DFT results

- chalcopyrite SnMgAs2, Sn vacancy defect (VSn): r2SCAN+rVV10 with HSE06 band edges (remark: further charges may be stable) unpaired electrons (charge +2) 0.00, unpaired electrons (charge +1) 1, unpaired electrons (charge 0) 0.00
- C12H18BBrN3P (space group P-1): r2SCAN+rVV10 electrons per atom (filled shells, C 2p) 3.0, band centre from the valence band top (filled shells, C 2p) -4.65 eV, electrons per atom (filled shells, H 1s) 0.7, band centre from the valence band top (filled shells, H 1s) -4.74 eV, electrons per atom (filled shells, B 2p) 2.8, band centre from the valence band top (filled shells, B 2p) -1.68 eV
- K2Ge2O3 (space group I213): HSE06 calculated least direct gap 2.46 eV, calculated band gap with spin-orbit coupling 2.38 eV
- alpha-MnSO4: SCAN calculated band gap 2.62 eV
- Nb2AlLuO8 (space group Cm): HSE06 formation energy -3.00 eV/atom
- WRhPdPt (space group P4mm): r2SCAN mean Bader charge (W) 0.97 e, mean Bader charge (Rh) -0.37 e, mean Bader charge (Pd) -0.07 e, mean Bader charge (Pt) -0.53 e
- Ta4Ti3 (space group P6/mmm): PET-MAD-S 1.6 (machine-learned potential) (remark: doubtful: the cell is unstable against strain in DFT) elastic constant C44 4.68 GPa, Poisson's ratio (Hill average) 0.414, longitudinal speed of sound in a polycrystal 3.851 km/s, transverse speed of sound in a polycrystal 1.476 km/s, elastic Debye temperature 191.3 K
- MgB2C2 (space group Cmce), T = 300 K: r2SCAN lattice thermal conductivity within one 100 nm grain (a) 23 W/(m K), lattice thermal conductivity within one 100 nm grain (b) 25 W/(m K), lattice thermal conductivity within one 100 nm grain (c) 7.0 W/(m K)
- Cu2Ti0.5La0.5In (space group Fm-3m), substitutionally disordered alloy: r2SCAN mixing energy 31.3 meV/atom, interaction parameter 0.501 eV per shared site, density 7.91 g/cm³, volume above Vegard's law 1.4 %
- CaFe2O4-type SrIn2O4(001)/cubic Si(111) junction: r2SCAN+rVV10 with HSE06 band edges valence offset (film less substrate) -3.06 eV, conduction offset (film less substrate) -0.684 eV
- NiSrP2 (space group Cmcm): r2SCAN absorption of a small sphere in water (400 to 700 nm) 22 μm²/μm³, absorption of a small sphere in water (700 to 1350 nm) 7.2 μm²/μm³
- Zn11RhSr (space group C2/m): r2SCAN shear modulus 33.0 GPa, Young's modulus 87.3 GPa, Poisson ratio 0.32, density 7.33 g/cm³, hydrostatic bulk modulus 83.0 GPa, universal anisotropy index 1.6
- AuCl5 (space group Cmcm): r2SCAN+rVV10 energy above hull 65 meV/atom, cohesive energy 2.04 eV/atom, density 3.84 g/cm³, formation energy with spin-orbit coupling -0.317 eV/atom
- Au2Ag (space group I41/amd): r2SCAN mean interband ε2 from 800 to 2500 nm 16
- TcTl2Br5Cl (space group I4mm): r2SCAN+rVV10 shifted to the HSE06 gap calculated onset above band gap 0.28 eV, onset of direct absorption at 10 per μm 2.86 eV, direct absorption at 589 nm 0.00 per μm, efficiency of an ideal solar cell 0.5 μm thick by direct absorption 8.5 %
- C30H32N6NiO4P2S4 (space group P-1): r2SCAN+rVV10 mean Bader charge (N) -0.84 e, mean Bader charge (H) 0.06 e, mean Bader charge (Ni) 1.01 e, mean Bader charge (C) 0.18 e, mean Bader charge (P) 2.66 e, mean Bader charge (O) -1.26 e
- Bi2Rh2Y (space group Pmmn): r2SCAN colour CIELAB (L*) 77, colour CIELAB (a*) 2, colour CIELAB (b*) 5, colour CIELAB (C*) 5
- Tl4OSe (space group P21/m): r2SCAN+rVV10 electrons per atom (filled shells, Tl 6s) 1.7, band centre from the valence band top (filled shells, Tl 6s) -5.02 eV, electrons per atom (filled shells, Tl 6p) 1.0, band centre from the valence band top (filled shells, Tl 6p) -3.25 eV, electrons per atom (filled shells, O 2p) 4.9, band centre from the valence band top (filled shells, O 2p) -3.13 eV
- ZnAuPd (space group I4mm): r2SCAN (remark: without LO-TO splitting) highest zone-center phonon frequency 195 cm-1
- Zn2HgK2GeTe6 (space group C2/c): r2SCAN density 4.96 g/cm³, energy above competing phases 19 meV/atom, cohesive energy 2.48 eV/atom
- TaRuAu (space group I4mm), (110) surface, 4.7 Å film: PBEsol+DMFT largest lasting moment of a d shell in the paramagnet 0.121 μB, largest instantaneous moment of a d shell 1.520 μB, mass enhancement of the quasiparticles 1.078
- Na3Y3PaS8 (space group R-3m): r2SCAN nearest neighbours (Pa–S) 2.73 Å, nearest neighbours (Y–S) 2.75 Å, nearest neighbours (Na–S) 2.94 Å
- ThMn2Na3Se6 (space group C2/m): r2SCAN sizes of spin moments (with spin-orbit coupling, Mn) 4.26 μB, net spin moment (with spin-orbit coupling) 9.00 μB per formula unit
- Pd3Cu2In (space group Cmmm): r2SCAN states at the Fermi level per eV per atom of its element (Pd 4d) 0.17, states at the Fermi level per eV per atom of its element (Cu 3d) 0.12, states at the Fermi level per eV per atom of its element (In 5s) 0.054, states at the Fermi level per eV per atom of its element (In 5p) 0.35